First-principles data

PBE run on Cu2CdZnO4 [P4/mmm] finished: unit-cell volume = 87.63 Å³, number of formula units Z = 1